DFT results

Task: estimate the r2SCAN result for Mg2Pd3Sn (P-3m1).
Answer: energy above hull 0.0 meV/atom, cohesive energy 3.86 eV/atom, states at Fermi level 0.33 per eV per atom, unenhanced Sommerfeld coefficient 4.68 mJ/(mol K²), density 8.22 g/cm³ and formation energy with spin-orbit coupling -0.689 eV/atom

Task: estimate the r2SCAN+rVV10 result for Ba2CeUSe6 (#14).
Answer: energy above hull 5 meV/atom, cohesive energy 5.12 eV/atom, states at Fermi level 0.61 per eV per atom, unenhanced Sommerfeld coefficient 14.3 mJ/(mol K²), density 5.88 g/cm³ and formation energy with spin-orbit coupling -2.024 eV/atom

Task: estimate the r2SCAN result for Ba3Mg7Pt4 (C2/m).
Answer: energy above hull 65 meV/atom, cohesive energy 3.53 eV/atom, states at Fermi level 0.41 per eV per atom, unenhanced Sommerfeld coefficient 13.4 mJ/(mol K²), density 6.63 g/cm³ and formation energy with spin-orbit coupling -0.585 eV/atom

Q: What does r2SCAN give for PdZn3 (#139)?
A: The energy above hull is 19 meV/atom, the cohesive energy is 2.49 eV/atom, the states at Fermi level is 0.27 per eV per atom, the unenhanced Sommerfeld coefficient is 2.56 mJ/(mol K²) and the density is 9.07 g/cm³.